Simulation summary

Within r²SCAN+rVV10, rhombohedral SrMgIn₂I₆ (R3) is found to have a volume of the unit cell (hexagonal axes) of 1242 Å³, a number of atoms in the cell of 30 and a volume per atom of 41.39 Å³.

Within SevenNet-0 (machine-learned potential), MgCuO2 (Cmme) is found to have a volume of the unit cell of 156.1 Å³ and a number of atoms in the cell of 16.

Within DFT (r2SCAN), orthorhombic NaLaHf₂O₆ (Pmn2₁) is found to have a volume of the unit cell (Z = 2) of 264.4 Å³.

tetragonal VGeS₄ (I4₁md) was studied in MACE-MPA-0 (machine-learned potential), where its volume of the unit cell (Z = 4) equals 452.7 Å³ and its volume per atom equals 18.86 Å³.

hexagonal CdMg₅ (P-62m) was studied in DFT (PBEsol), where its volume of the unit cell (6 atoms) equals 129.7 Å³ and its volume per atom equals 21.62 Å³.

tetragonal Mg₂RuPtCu₄ (I4/mmm) was studied in DFT (PBEsol), where its volume of the unit cell equals 212.6 Å³ and its number of atoms in the cell equals 16.

Within DFT (r2SCAN), tetragonal MnPd₉Te₂ (P4/mmm) is found to have a volume of the unit cell (12 atoms) of 193.1 Å³ and a volume per atom of 16.09 Å³.

monoclinic CdHg₄SSeTe₃ (Cm) was studied in Stillinger-Weber (force field), where its volume of the unit cell equals 612.5 Å³, its number of formula units Z equals 2 and its volume per atom equals 30.62 Å³.

Within r²SCAN+D3(BJ), monoclinic C₄H₁₁NO₂ (P2₁/c) is found to have a volume of the unit cell (Z = 4) of 539.5 Å³.

hexagonal Yb₂Sn (P6₃/mmc) was studied in DFT (r2SCAN), where its volume of the unit cell (Z = 2) equals 168.0 Å³ and its volume per atom equals 28.00 Å³.

Within optB88-vdW, Sc2N (P-3m1) is found to have a volume of the unit cell of 48.31 Å³ and a number of formula units Z of 1.

hexagonal CoPtCu₆ (P-6m2) was studied in PET-OMat-S (machine-learned potential), where its volume of the unit cell (8 atoms) equals 98.60 Å³ and its volume per atom equals 12.33 Å³.

MgAu3 (Pmmn) was studied in DFT (PBEsol), where its volume of the unit cell equals 135.3 Å³, its number of atoms in the cell equals 8 and its volume per atom equals 16.91 Å³.

Within DFT (r2SCAN), tetragonal Pd₃GeSi₂ (P4/mmm) is found to have a volume of the unit cell of 88.97 Å³, a number of formula units Z of 1 and a volume per atom of 14.83 Å³.

Within PET-OMat-S (machine-learned potential), tetragonal Ti₈V (I4/mmm) is found to have a volume of the unit cell of 303.9 Å³, a number of formula units Z of 2 and a volume per atom of 16.88 Å³.

Within DFT (PBEsol), Li4La4Si5Ge (Cm) is found to have a volume of the unit cell of 571.7 Å³ and a number of atoms in the cell of 28.

Within DFT (r2SCAN), tetragonal Fe₂CoAlC (P4/mmm) (remark: doubtful) is found to have a volume of the unit cell (5 atoms) of 53.93 Å³.

hexagonal Ti₄AuC₂As (P-6m2) was studied in DFT (PBEsol), where its volume of the unit cell (Z = 1) equals 106.1 Å³.

tetragonal Sc₂CoGa (P4/mmm) was studied in DFT (r2SCAN), where its volume of the unit cell (4 atoms) equals 69.05 Å³.

Within DFT (PBEsol), Y4AuHg (P4/mmm) is found to have a volume of the unit cell of 157.4 Å³ and a number of formula units Z of 1.

Be2ZnCdSe4 (I-4) was studied in DFT (r2SCAN), where its volume of the unit cell equals 335.7 Å³ and its number of formula units Z equals 2.

Ge6SnTe8 (R-3) was studied in rev-vdW-DF2, where its volume of the unit cell (hexagonal axes, 45 atoms) equals 1361 Å³.

rhombohedral Ti₄VN₅ (R-3m) was studied in DFT (PBEsol), where its volume of the unit cell (hexagonal axes) equals 273.8 Å³ and its number of formula units Z equals 3.

tetragonal Hf₄NiAl (P4/mcc) was studied in DFT (r2SCAN), where its volume of the unit cell equals 228.4 Å³ and its number of formula units Z equals 2.

VPd5P (P4/mmm) was studied in DFT (r2SCAN), where its volume of the unit cell equals 103.9 Å³, its number of atoms in the cell equals 7 and its volume per atom equals 14.84 Å³.

cubic CePuAl₄ (F-43m) was studied in DFT (r2SCAN), where its volume of the unit cell (24 atoms) equals 489.6 Å³ and its volume per atom equals 20.40 Å³.

monoclinic HfZr₂SnS₈ (Cm) was studied in PBE+D3(BJ), where its volume of the unit cell (Z = 2) equals 529.6 Å³.

Ag8Hg16In7RhSe32 (P1) was studied in r²SCAN+rVV10, where its volume of the unit cell equals 1780 Å³, its number of formula units Z equals 1 and its volume per atom equals 27.81 Å³.

Within PBE+D3(BJ), trigonal BiAsSe₂ (P3m1) is found to have a volume of the unit cell of 305.7 Å³, a number of formula units Z of 3 and a volume per atom of 25.47 Å³.

hexagonal Ba₃HfRu₂O₉ (P6₃/mmc) was studied in DFT (r2SCAN), where its volume of the unit cell equals 414.9 Å³ and its number of atoms in the cell equals 30.

Within OFR2, Zr3C2N (P-3m1) is found to have a volume of the unit cell of 75.71 Å³ and a number of atoms in the cell of 6.

Within PET-OMAD-S (machine-learned potential), α-Sn (Fd-3m) is found to have a volume of the unit cell (8 atoms) of 278.3 Å³.